Calculated properties

Cu8O8(NO3) (Fmm2) was studied in r2SCAN, where its DOS at E$_{F}$ equals 0.13 per eV per atom.